Computed values

When trigonal W₃Te₂Se₂S₂ in P3m1, No. 156 is calculated with r2SCAN+rVV10, the volume is 21.9 Å³ per atom.